{"formula": "Ca10AlTi8TaSi10O50", "sg": "P-1", "xc": "r2SCAN meta-GGA", "quadrupole coupling size (Ta) [MHz]": 4188, "highest NQR line (Ta) [MHz]": 893}
{"formula": "Cs2HgAlBr5", "sg": "I4mm, No. 107", "xc": "r2SCAN+rVV10", "quadrupole coupling size (Al) [MHz]": 3.39, "highest NQR line (Al) [MHz]": 1.02}
{"formula": "Cu2ZnSnS4", "sg": "P-42m, No. 111", "xc": "r2SCAN meta-GGA", "quadrupole coupling size (S) [MHz]": 18.4, "highest NQR line (S) [MHz]": 9.37}
{"formula": "Au5ZnGa", "sg": "Cmcm, No. 63", "xc": "r2SCAN meta-GGA", "quadrupole coupling size (Ga) [MHz]": 33.8, "highest NQR line (Ga) [MHz]": 16.9}
{"formula": "Cs2KMg2Br7", "sg": "I4/mmm, No. 139", "xc": "r2SCAN+rVV10", "quadrupole coupling size (K) [MHz]": 0.151, "highest NQR line (K) [MHz]": 0.075, "field gradient Vzz (Mg) [×10²¹ V/m²]": -0.40, "field gradient's asymmetry (Mg)": 0.00, "quadrupole coupling size (Mg) [MHz]": 1.92, "highest NQR line (Mg) [MHz]": 0.577}
{"formula": "BaAuZn2", "sg": "Cmcm, No. 63", "xc": "r2SCAN meta-GGA", "quadrupole coupling size (Zn) [MHz]": 14.2, "highest NQR line (Zn) [MHz]": 4.22}
{"formula": "SrMg", "sg": "Cmcm, No. 63", "xc": "r2SCAN meta-GGA", "quadrupole coupling size (Mg) [MHz]": 5.28, "highest NQR line (Mg) [MHz]": 1.52}
{"formula": "Li2PaIrO6", "sg": "R-3, No. 148", "xc": "r2SCAN meta-GGA", "quadrupole coupling size (O) [MHz]": 5.19, "highest NQR line (O) [MHz]": 1.54}
{"formula": "HfTiZn6", "sg": "P-6m2, No. 187", "xc": "r2SCAN meta-GGA", "quadrupole coupling size (Ti) [MHz]": 8.28, "highest NQR line (Ti) [MHz]": 1.77}
{"formula": "Cs2MgI3Br", "sg": "Immm, No. 71", "xc": "r2SCAN+rVV10", "quadrupole coupling size (Mg) [MHz]": 1.43, "highest NQR line (Mg) [MHz]": 0.379, "field gradient Vzz (Br) [×10²¹ V/m²]": 20.3, "field gradient's asymmetry (Br)": 0.12, "quadrupole coupling size (Br) [MHz]": 152, "highest NQR line (Br) [MHz]": 76.0}
{"formula": "Ba3Cu2Zn", "sg": "P4/mmm, No. 123", "xc": "r2SCAN meta-GGA", "quadrupole coupling size (Zn) [MHz]": 0.306, "highest NQR line (Zn) [MHz]": 0.092}
{"formula": "C11H14AuCl4NOS", "sg": "P-1, No. 2", "xc": "r2SCAN+rVV10", "quadrupole coupling size (O) [MHz]": 11.4, "highest NQR line (O) [MHz]": 3.09, "field gradient Vzz (S) [×10²¹ V/m²]": 16.2, "field gradient's asymmetry (S)": 0.44, "quadrupole coupling size (S) [MHz]": 27.2, "highest NQR line (S) [MHz]": 14.0}
{"formula": "CsKCdF4", "sg": "I4mm", "xc": "r2SCAN meta-GGA", "quadrupole coupling size (K) [MHz]": 0.603, "highest NQR line (K) [MHz]": 0.302, "field gradient Vzz (Cd) [×10²¹ V/m²]": -3.55, "field gradient's asymmetry (Cd)": 0.00}